First-principles data

r2SCAN+U predicts that monoclinic MnO5S [No. 15] has a cell volume V (Z = 4) of 309.7 Å³. r2SCAN meta-GGA gives hexagonal Ta5Ge3B [No. 193] a cell volume V of 272.5 Å³, a number of atoms in the cell of 18 and a volume per atom of 15.14 Å³. MACE-MPA-0 (machine-learned potential) predicts that rhombohedral ZnHgSeTe [No. 160] has a cell volume V (hexagonal axes, 12 atoms) of 363.0 Å³. r2SCAN+rVV10 gives Li2PdO2 [Immm] a cell volume V (10 atoms) of 101.9 Å³ and a volume per atom of 10.19 Å³. DFT (PBEsol) predicts that monoclinic LaBrI2 [No. 11] has a cell volume V of 280.3 Å³ and a number of formula units Z of 2. r2SCAN meta-GGA gives L12 LaTl3 [Pm-3m] a cell volume V of 115.0 Å³ and a number of formula units Z of 1. r2SCAN+rVV10 gives KHgI [P4/nmm] a cell volume V (Z = 2) of 223.6 Å³. r2SCAN+D3(BJ) gives rhombohedral SbGaSe2Te [No. 160] a cell volume V (hexagonal axes, Z = 3) of 395.6 Å³. DFT (PBEsol) gives cubic IrCaLiH6 [No. 216] a cell volume V of 333.0 Å³ and a number of atoms in the cell of 36. LAK predicts that hexagonal SrLiSb [No. 194] has a cell volume V of 174.5 Å³ and a number of formula units Z of 2. r2SCAN meta-GGA gives orthorhombic Ni2Y3Ge7 [No. 65] a cell volume V (24 atoms) of 439.0 Å³. HSE06 hybrid DFT predicts that hexagonal KBC [No. 194] has a cell volume V (Z = 2) of 68.85 Å³.